{"formula": "Sr4MgTi3O10", "sg": "#8", "xc": "MACE-MPA-0 (machine-learned potential)", "cell volume [Å³]": 517.6, "number of atoms in the cell": 36}
{"formula": "Bi2Hg3TaF12", "sg": "#2", "xc": "r2SCAN+rVV10", "cell volume (Z = 1) [Å³]": 314.5}
{"formula": "SiPF7", "sg": "#1", "xc": "r2SCAN+rVV10", "cell volume [Å³]": 136.3, "number of formula units Z": 1}
{"formula": "C15H13CdN3O5S", "sg": "P-1", "xc": "r2SCAN+rVV10", "cell volume [Å³]": 739.5, "number of atoms in the cell": 76}
{"formula": "aluminium nitride", "sg": "#194", "xc": "MACE-MPA-0 (machine-learned potential)", "cell volume [Å³]": 33.64, "number of atoms in the cell": 4}
{"formula": "Ta8Si3C", "sg": "P-3m1", "xc": "HSE06", "cell volume [Å³]": 199.4, "number of atoms in the cell": 12, "volume per atom [Å³]": 16.61}
{"formula": "Ruddlesden-Popper Sr2HfO4", "xc": "HSE06", "cell volume [Å³]": 211.8, "number of atoms in the cell": 14}
{"formula": "Ag3AuIn5Sn3", "sg": "#8", "xc": "PBEsol", "cell volume (24 atoms) [Å³]": 573.7, "volume per atom [Å³]": 23.90}
{"formula": "HfNb3Co8Al4", "sg": "Pm-3m", "xc": "SevenNet-l3i5 (machine-learned potential)", "cell volume (16 atoms) [Å³]": 214.2}
{"formula": "Ag3NO4", "sg": "#218", "xc": "MACE-MPA-0 (machine-learned potential)", "cell volume (16 atoms) [Å³]": 207.2, "volume per atom [Å³]": 12.95}
{"formula": "CaPdCd", "sg": "#189", "xc": "r2SCAN", "cell volume (Z = 3) [Å³]": 200.3, "volume per atom [Å³]": 22.26}
{"formula": "Ge3Te2Se", "sg": "#164", "xc": "r2SCAN+rVV10", "cell volume [Å³]": 147.5, "number of formula units Z": 1}
{"formula": "dialuminum triselenide", "sg": "#169", "xc": "PBEsol", "cell volume [Å³]": 726.1, "number of formula units Z": 6, "volume per atom [Å³]": 24.20}
{"formula": "Mg2AuAs", "sg": "#225", "xc": "r2SCAN", "cell volume [Å³]": 295.7, "number of atoms in the cell": 16}
{"formula": "LaCu3Ni4O12", "sg": "#204", "xc": "r2SCAN", "cell volume [Å³]": 376.0, "number of formula units Z": 2, "volume per atom [Å³]": 9.400}
{"formula": "HfPtNiCu", "sg": "Pmmm", "xc": "HSE03", "cell volume [Å³]": 58.00, "number of atoms in the cell": 4}
{"formula": "LiPt3", "sg": "#221", "xc": "r2SCAN", "cell volume [Å³]": 57.10, "number of formula units Z": 1}
{"formula": "MgCdTe2", "sg": "#123", "xc": "LDA", "cell volume [Å³]": 102.7, "number of formula units Z": 1}
{"formula": "Mo3Si4", "sg": "#220", "xc": "r2SCAN", "cell volume (28 atoms) [Å³]": 406.6}
{"formula": "RbCdIrBr4Cl2", "sg": "#5", "xc": "PET-MAD-S 1.6 (machine-learned potential)", "cell volume (18 atoms) [Å³]": 591.2}
{"formula": "Ta3Rh", "sg": "#225", "xc": "HSEsol", "cell volume (16 atoms) [Å³]": 260.4, "volume per atom [Å³]": 16.28}
{"formula": "dithallium sulfide", "sg": "#194", "xc": "SevenNet-l3i5 (machine-learned potential)", "cell volume [Å³]": 168.5, "number of atoms in the cell": 6}
{"formula": "TaBe2", "sg": "Fd-3m", "xc": "r2SCAN-L", "cell volume (Z = 8) [Å³]": 275.8}
{"formula": "Sn4As", "sg": "#139", "xc": "MACE-MPA-0 (machine-learned potential)", "cell volume [Å³]": 258.1, "number of formula units Z": 2}